Computed values

compound, space group, method, result
KAc2US6, R3, r²SCAN+rVV10, volume of the conventional unit cell (hexagonal axes) 902.4 Å³; number of formula units Z 3; volume per atom 30.08 Å³
Ru7Co, Amm2, GGA-PBEsol, volume of the conventional unit cell 207.1 Å³; number of atoms in the cell 16